First-principles data

Q: What does r2SCAN+SOC give for the Hf2Zr2TiN5(110) surface (I4mm) (9.0 Å thick film)?
A: The calculated E_gap is 0.0 eV.

Task: estimate the r2SCAN result for BaCu4S4 (I4/m).
Answer: calculated E_gap 0.0 eV

Q: What does HSE06 give for SrCuTeF (P4/nmm)?
A: The calculated E_gap is 2.6 eV.

Q: What does HSE06 give for Cs2LiSbBr6 (Fm-3m)?
A: The calculated E_gap is 3.0 eV.

Q: What does HSE06 give for Ta3MoSeS7 (R3m)?
A: The calculated E_gap is 0.0 eV.

Q: What does HSE06 give for CaMgGe2O6 (C2/c)?
A: The calculated E_gap is 5.2 eV.

Q: What does TASK give for C7BrF4N (Pna2_1) (at 1 GPa)?
A: The calculated E_gap is 3.9 eV.

Task: estimate the r2SCAN result for HfRh (P4/mmm) (cell parameters taken from NbRh).
Answer: calculated E_gap 0.0 eV
In the lab, unstrained HfRh (phase not stated) shows a band gap of 0 eV (a metal, no gap).